Simulation summary

| crystal | symmetry | system | method | result |
|---|---|---|---|---|
| Lu2RuP | Amm2 | - | DFT-PBEsol | lowest optical phonon at the zone centre (negative if imaginary) 83.10 cm⁻¹ |
| Cd₂PI | No. 19 | - | DFT-r2SCAN | calculated band gap 1.8 eV |
| Ca3Si8P14 | P21/c | Se on P's site, site 4e at 0.41 0.1 0.29 | r2SCAN with HSE06 band edges | zero phonon line (hole capture at charge 0) 1.04 eV; relaxation energy (hole capture at charge 0) 0.61 eV; mean phonon energy (hole capture at charge 0) 25 meV; lower bound on the Huang Rhys factor (hole capture at charge 0) 24.9; classical barrier to nonradiative capture (hole capture at charge 0) 0.07 eV |
| β-HfMo₂O₈ | - | - | DFT-r2SCAN | mean phonon frequency (Hf) 153 cm-1; mean phonon frequency (Mo) 290 cm-1; mean phonon frequency (O) 463 cm-1 |